First-principles data

Crystal & Symmetry & Case & Method & Remark & Result & experiment \\
\hline
Al5 Ce2 Ga1 & Amm2, No. 38 & - & r²SCAN & - & convex hull distance ΔE$_{hull}$ 6 meV atom⁻¹; atomization energy per atom 4.07 eV per atom; DOS at E$_F$ 0.68 per eV per atom; Sommerfeld parameter γ from the bare DOS at E$_F$ 12.88 mJ/(mol K²); calculated density 4.77 g/cc & - \\
Gd5 O1 Sn3 & P6$_3$/mcm, No. 193 & - & r²SCAN & - & convex hull distance ΔE$_{hull}$ 47 meV atom⁻¹; atomization energy per atom 4.99 eV per atom; DOS at E$_F$ 0.32 per eV per atom; Sommerfeld parameter γ from the bare DOS at E$_F$ 6.84 mJ/(mol K²); calculated density 8.52 g/cc; ΔE$_f$ with SOC -1.357 eV per atom & - \\
Ca1 O12 Pd2 Sr7 & R32, No. 155 & - & r²SCAN & - & constant-volume heat capacity (Cv, 50 K) 79 J/(mol K); constant-volume heat capacity (Cv, 100 K) 213 J/(mol K); constant-volume heat capacity (Cv, 200 K) 383 J/(mol K); constant-volume heat capacity (Cv, 298 K) 458 J/(mol K); constant-volume heat capacity (Cv, 600 K) 524 J/(mol K); constant-volume heat capacity (Cv, 1000 K) 539 J/(mol K) & - \\
Ge1 Mg1 Nb1 & P4/nmm, No. 129 & - & r²SCAN & - & convex hull distance ΔE$_{hull}$ 75 meV atom⁻¹; atomization energy per atom 4.37 eV per atom; DOS at E$_F$ 0.37 per eV per atom; Sommerfeld parameter γ from the bare DOS at E$_F$ 2.58 mJ/(mol K²); calculated density 5.63 g/cc & - \\
Al1 Fe2 Rh5 & Pbam, No. 55 & - & r²SCAN & - & convex hull distance ΔE$_{hull}$ 51 meV atom⁻¹; atomization energy per atom 5.39 eV per atom; DOS at E$_F$ 0.58 per eV per atom; Sommerfeld parameter γ from the bare DOS at E$_F$ 10.96 mJ/(mol K²); calculated density 10.05 g/cc & - \\
KYbAsO4 & R-3 & - & r²SCAN & - & convex hull distance ΔE$_{hull}$ 159 meV atom⁻¹; atomization energy per atom 4.65 eV per atom; DOS at E$_F$ 0.29 per eV per atom; Sommerfeld parameter γ from the bare DOS at E$_F$ 4.69 mJ/(mol K²); calculated density 4.65 g/cc; ΔE$_f$ with SOC -2.199 eV per atom & - \\
B8 Sc3 Ti1 & P6/mmm, No. 191 & element: Ti & a learned potential, harmonic, on a structure that the potential relaxed and DFT didn't & - & edge ratio ν$_{high}$/ν$_{low}$ of the lowest-lying vibrational band gap predicted by an ML potential (1 for a gapless spectrum) 1; E$_{ZP}$ (ML potential) 94.9 meV atom⁻¹; MLIP vibrational entropy S$_{vib}$ at 298 K 125 J/(mol K); centroid of the Ti partial VDOS from a machine-learned force field (MLFF) 276 cm⁻¹; √⟨u²⟩ per Cartesian direction for Ti at T = 298 K (machine-learned force field) 0.051 Å & - \\
Na2MoBr6 & R-3 & -4.5% uniaxial strain along [11-20] & PBEsol+DMFT & - & γ$_{el}$ 112.59 mJ/(mol K²) & - \\
Co2 Sc2 Si1(100) & Immm, No. 71 & 3.8-Å-thick slab & PBEsol+DMFT & - & γ$_{el}$ 12.610 mJ/(mol K²) & - \\
N1 Ni1 Si1 Sr1 & P4/nmm, No. 129 & - & r²SCAN & - & convex hull distance ΔE$_{hull}$ 42 meV atom⁻¹; atomization energy per atom 4.88 eV per atom; DOS at E$_F$ 0.34 per eV per atom; Sommerfeld parameter γ from the bare DOS at E$_F$ 3.20 mJ/(mol K²); calculated density 5.05 g/cc & - \\
YCu2S3 & C2/m & - & r²SCAN & - & convex hull distance ΔE$_{hull}$ 100 meV atom⁻¹; atomization energy per atom 4.53 eV per atom; DOS at E$_F$ 0.53 per eV per atom; Sommerfeld parameter γ from the bare DOS at E$_F$ 7.44 mJ/(mol K²); calculated density 4.54 g/cc & - \\
Ag2CuSbTe4 & I-42m & element: Te & r²SCAN+rVV10, harmonic & - & high-to-low edge ratio of the lowest-lying vibrational band gap at the r2SCAN level (1 if no gap opens) 1; r2SCAN ZPE 19.1 meV atom⁻¹; phonon entropy at 298 K calculated with r2SCAN 380.0 J/(mol K); average vibrational frequency of Te (r2SCAN) 102 cm⁻¹; Te-sublattice mean force constant at the r2SCAN level 97 N/m; RMS displacement of Te along one axis at 0 K (r2SCAN) 0.0448 Å & - \\
Al4 Ir1 Si2 Y1 & P4/mmm, No. 123 & - & r²SCAN & - & convex hull distance ΔE$_{hull}$ 26 meV atom⁻¹; atomization energy per atom 4.98 eV per atom; DOS at E$_F$ 0.27 per eV per atom; Sommerfeld parameter γ from the bare DOS at E$_F$ 5.12 mJ/(mol K²); calculated density 5.23 g/cc; ΔE$_f$ with SOC -0.609 eV per atom & - \\
Ca2 Ga2 La1 Pd4 & C2/m, No. 12 & - & r²SCAN & - & convex hull distance ΔE$_{hull}$ 36 meV atom⁻¹; atomization energy per atom 4.16 eV per atom; DOS at E$_F$ 0.49 per eV per atom; Sommerfeld parameter γ from the bare DOS at E$_F$ 10.35 mJ/(mol K²); calculated density 6.82 g/cc & - \\
Bi5 Cu1 S8 & C2, No. 5 & - & r²SCAN & - & vibrational contribution to the entropy at 50 K 102 J/(mol K); vibrational contribution to the entropy at 100 K 231 J/(mol K); vibrational contribution to the entropy at 200 K 424 J/(mol K); vibrational contribution to the entropy at 298 K 552 J/(mol K); vibrational contribution to the entropy at 600 K 790 J/(mol K); vibrational contribution to the entropy at 1000 K 966 J/(mol K) & - \\
Ag1 C2 Mg1 O6 & P$\bar{1}$, No. 2 & - & r²SCAN & - & constant-volume heat capacity (Cv, 50 K) 23 J/(mol K); constant-volume heat capacity (Cv, 100 K) 68 J/(mol K); constant-volume heat capacity (Cv, 200 K) 124 J/(mol K); constant-volume heat capacity (Cv, 298 K) 155 J/(mol K); constant-volume heat capacity (Cv, 600 K) 206 J/(mol K); constant-volume heat capacity (Cv, 1000 K) 230 J/(mol K) & - \\
La6BiSb2Se3 & C2/m & - & r²SCAN+rVV10 & - & convex hull distance ΔE$_{hull}$ 10 meV atom⁻¹; atomization energy per atom 5.33 eV per atom; DOS at E$_F$ 0.45 per eV per atom; Sommerfeld parameter γ from the bare DOS at E$_F$ 12.7 mJ/(mol K²); calculated density 6.66 g/cc; ΔE$_f$ with SOC -1.856 eV per atom & - \\
Pd2 Sr3 Zn4 & C2/m, No. 12 & - & r²SCAN & - & convex hull distance ΔE$_{hull}$ 33 meV atom⁻¹; atomization energy per atom 2.59 eV per atom; DOS at E$_F$ 0.49 per eV per atom; Sommerfeld parameter γ from the bare DOS at E$_F$ 10.26 mJ/(mol K²); calculated density 5.65 g/cc & - \\
BaNiNp2S4 & Cmcm & - & r²SCAN & - & convex hull distance ΔE$_{hull}$ 34 meV atom⁻¹; atomization energy per atom 5.34 eV per atom; DOS at E$_F$ 0.12 per eV per atom; Sommerfeld parameter γ from the bare DOS at E$_F$ 2.16 mJ/(mol K²); calculated density 7.12 g/cc; ΔE$_f$ with SOC -1.888 eV per atom & - \\
Ir1 Ni1 & P4/mmm, No. 123 & - & PBEsol & - & absolute entropy at 298.15 K 65.04 J/(mol K) & - \\
Co2 Ni1 Ru1 & P$\bar{6}$m2, No. 187 & - & PBEsol+DMFT & - & γ$_{el}$ 38.756 mJ/(mol K²) & - \\
CrRh3 & Pmmn & - & PBEsol+DMFT & - & γ$_{el}$ 14.268 mJ/(mol K²) & - \\
Ir5Zn & P4/mmm & - & r²SCAN & - & convex hull distance ΔE$_{hull}$ 38 meV atom⁻¹; atomization energy per atom 6.22 eV per atom; DOS at E$_F$ 0.90 per eV per atom; Sommerfeld parameter γ from the bare DOS at E$_F$ 12.72 mJ/(mol K²); calculated density 20.15 g/cc; ΔE$_f$ with SOC -0.048 eV per atom & - \\
D024 TiPt$_3$ & - & - & r²SCAN & - & vibrational contribution to the entropy at 50 K 16.4 J/(mol K); vibrational contribution to the entropy at 100 K 54.0 J/(mol K); vibrational contribution to the entropy at 200 K 111.6 J/(mol K); vibrational contribution to the entropy at 298 K 148.8 J/(mol K); vibrational contribution to the entropy at 600 K 217.2 J/(mol K); vibrational contribution to the entropy at 1000 K 268.0 J/(mol K) & - \\
C4 Ca3 Na1 O12 & R32, No. 155 & - & r²SCAN & - & convex hull distance ΔE$_{hull}$ 54 meV atom⁻¹; atomization energy per atom 5.76 eV per atom; DOS at E$_F$ 0.51 per eV per atom; Sommerfeld parameter γ from the bare DOS at E$_F$ 24.0 mJ/(mol K²); calculated density 2.46 g/cc & - \\
manganese(II) molybdate (MnMoO$_4$) & Cmcm, No. 63 & - & harmonic phonons (r²SCAN+U, with PBEsol+U's Born charges) & - & first phononic bandgap edge ratio f$_{upper}$/f$_{lower}$ from r2SCAN+U (1 when there is no gap) 1.75; vibrational zero-point energy at the r2SCAN+U level 68.3 meV atom⁻¹; S$_{vib}$ (298 K, r2SCAN+U) 129.0 J/(mol K); C$_V$ at 298 K (harmonic, r²SCAN+U) 113.4 J/(mol K) & MnMoO4 (C2/m): standard entropy 31.5 cal/(mol K) (298 K), heat capacity 124.1 J/(mol K) (298 K) \\
elemental iron (Fe) & Fm$\bar{3}$m, No. 225 & P = 7.5 GPa & r²SCAN & doubtful & average linear CTE at 300 K 8.119 ppm/°C; Grüneisen γ(300 K) 2.103; molar heat capacity at constant pressure and 300 K 24.02 J/(mol K); absolute entropy at 298.15 K 25.58 J/(mol K) & Fe (Im-3m) at ambient pressure: Grüneisen parameter 1.66 (adiabatic decompression), heat capacity 25.1 J/(mol K) (solid), standard entropy 27.15 J/(mol K) (298 K, heat capacity); Fe (bcc (alpha), Im-3m) at ambient pressure: linear thermal expansion coefficient 11.7 10⁻⁶/K (298 K) \\
Co7Fe & Imm2 & - & PBEsol+DMFT & - & γ$_{el}$ 99.12 mJ/(mol K²) & - \\
Ge1 S5 Sc1 Sr2 & Cmc2$_1$, No. 36 & - & r²SCAN & - & convex hull distance ΔE$_{hull}$ 74 meV atom⁻¹; atomization energy per atom 4.70 eV per atom; DOS at E$_F$ 0.06 per eV per atom; Sommerfeld parameter γ from the bare DOS at E$_F$ 1.26 mJ/(mol K²); calculated density 3.57 g/cc & - \\
Co4 Pd3 & R$\bar{3}$m, No. 166 & - & PBEsol+DMFT & - & γ$_{el}$ 143.29 mJ/(mol K²) & - \\
Co2 In1 Ta1(110) & Fm$\bar{3}$m, No. 225 & 8.6-Å-thick slab & PBEsol+DMFT & - & γ$_{el}$ 18.064 mJ/(mol K²) & - \\
Au1 In2 Sr1 & P2$_1$/m, No. 11 & - & r²SCAN & - & convex hull distance ΔE$_{hull}$ 77 meV atom⁻¹; atomization energy per atom 3.07 eV per atom; DOS at E$_F$ 0.38 per eV per atom; Sommerfeld parameter γ from the bare DOS at E$_F$ 3.64 mJ/(mol K²); calculated density 7.73 g/cc; ΔE$_f$ with SOC -0.572 eV per atom & - \\